First-principles data

When InSbSeTe<sub>2</sub> [Imm2] is calculated with PET-MAD-S 1.6 (machine-learned potential), the unit cell volume is 591.9 Å³ and the number of formula units Z is 4.

We ran r2SCAN meta-GGA on SiGe<sub>3</sub> [P3m1] and found that its unit-cell volume is 176.2 Å³ and its number of formula units Z is 2.